{"compound": "Sr2NiTaO6", "space_group": "Fm-3m", "method": "SCAN", "magnetic moment [μB per atom]": 0.10}
{"compound": "Fe3Pt2Ni", "space_group": "C2/m", "method": "hybrid DFT (HSE06)", "magnetic moment [μB per atom]": 1.84}
{"compound": "lead manganese cadmium fluoride PbMnCdF₆", "space_group": "P312, #149", "method": "WC", "magnetic moment [μB per atom]": 0.56}
{"compound": "Sc3CoZn2", "space_group": "P4/mmm", "method": "AM05+SOC", "magnetic moment [μB per atom]": 0.00}
{"compound": "BiMg₄Al₃Cr₄S₁₆", "space_group": "P2/m, #10", "method": "DFT (r2SCAN)", "magnetic moment [μB per atom]": 0.00}
{"compound": "scandium telluride Sc₉Te₂", "space_group": "Cmc2₁, #36", "method": "DFT (r2SCAN)", "magnetic moment [μB per atom]": 0.01}
{"compound": "KAg₁₆Cu₇P₈S₃₂", "space_group": "I-4, #82", "method": "r2SCANh", "magnetic moment [μB per atom]": 0.00}
{"compound": "chromium iron phosphide CrFeP₂", "space_group": "Pmc2₁, #26", "method": "DFT (r2SCAN)", "magnetic moment [μB per atom]": 0.00}
{"compound": "copper scandium oxide CuScO₃", "space_group": "R3c, #161", "method": "r2SCAN+U", "magnetic moment [μB per atom]": 0.00}
{"compound": "CuGa₃As₂Te₂", "space_group": "P-4m2, #115", "method": "HSE06+D3", "magnetic moment [μB per atom]": 0.00}
{"compound": "intermetallic Rh₄Fe", "space_group": "I4/m, #87", "method": "DFT (r2SCAN)", "remark": "not the ground state", "magnetic moment [μB per atom]": 0.84}
{"compound": "intermetallic Zr₆AlSn", "space_group": "P-6m2, #187", "method": "DFT (r2SCAN)", "magnetic moment [μB per atom]": 0.00}
{"compound": "intermetallic Pd₈AuAl₂", "space_group": "C2/m, #12", "method": "DFT (r2SCAN)", "magnetic moment [μB per atom]": 0.00}
{"compound": "rubidium molybdenum fluoride Rb₃MoF₈", "space_group": "Cmc2₁, #36", "method": "r2SCAN+U", "magnetic moment [μB per atom]": 0.08}
{"compound": "bismuth gallium oxide Bi₂Ga₄O₉", "space_group": "Pbam, #55", "method": "r2SCAN+rVV10", "magnetic moment [μB per atom]": 0.00}
{"compound": "iron iridium chloride Fe₂IrCl₈", "space_group": "Cm, #8", "method": "r2SCAN+U+rVV10", "magnetic moment [μB per atom]": 0.00}
{"compound": "intermetallic MnPd₆Ga₂", "space_group": "C2/m, #12", "method": "DFT (r2SCAN)", "magnetic moment [μB per atom]": 0.00}
{"compound": "Ca₂AlAsO₆", "space_group": "P2₁/c, #14", "method": "DFT (r2SCAN)", "magnetic moment [μB per atom]": 0.00}
{"compound": "fcc RuH", "method": "HSE06+D3", "magnetic moment [μB per atom]": 0.00}
{"compound": "rubidium copper indium fluoride RbCuInF₆", "space_group": "Imma, #74", "method": "DFT (r2SCAN)", "magnetic moment [μB per atom]": 0.00}
{"compound": "SrCuVO₄(OH)", "space_group": "P2₁2₁2₁, #19", "method": "DFT (r2SCAN)", "magnetic moment [μB per atom]": 0.00}
{"compound": "intermetallic TiCrNiAl", "space_group": "F-43m, #216", "system": "+2.4% uniaxial strain along [001], other dimensions held", "method": "DFT (PBEsol)", "magnetic moment [μB per atom]": 0.29}
{"compound": "iron rhodium niobium oxide FeRhNbO₆", "space_group": "P4₂nm, #102", "method": "r2SCAN+U", "magnetic moment [μB per atom]": 0.00}
{"compound": "intermetallic IrCo₁₁", "space_group": "P-62m, #189", "method": "BEEF-vdW", "magnetic moment [μB per atom]": 1.57}
{"compound": "cesium sodium protactinium bromide CsNaPaBr₆", "space_group": "P-31c, #163", "method": "r2SCAN+rVV10", "magnetic moment [μB per atom]": 0.11}
{"compound": "intermetallic Ca₂CuZnSn₂", "space_group": "P3m1, #156", "method": "DFT (r2SCAN)", "magnetic moment [μB per atom]": 0.00}
{"compound": "rubidium vanadium bromide Rb₂VBr₅", "space_group": "I4mm, #107", "method": "WC", "magnetic moment [μB per atom]": 0.25}
{"compound": "Pt(HF₂)F₄", "space_group": "C2/m, #12", "method": "r2SCAN+rVV10", "magnetic moment [μB per atom]": 0.00}
{"compound": "intermetallic LaCoSn₂", "space_group": "Cmcm, #63", "method": "DFT (r2SCAN)", "magnetic moment [μB per atom]": 0.00}
{"compound": "rhenium telluride ReTe₂", "space_group": "P-6m2, #187", "system": "on the lattice of WTe2", "method": "HSEsol", "remark": "doubtful", "magnetic moment [μB per atom]": 0.33}
{"compound": "RaNiAtO6", "space_group": "C2", "method": "r2SCAN+U", "magnetic moment [μB per atom]": 0.11}
{"compound": "Y3CrGa3Ge2", "space_group": "P-62m", "method": "DFT (r2SCAN)", "magnetic moment [μB per atom]": 0.00}